First-principles data

Ba₆O₂Sn in C2/m, (112̄) face
functional: r2SCAN+rVV10
γ_surf: 0.38 J m⁻²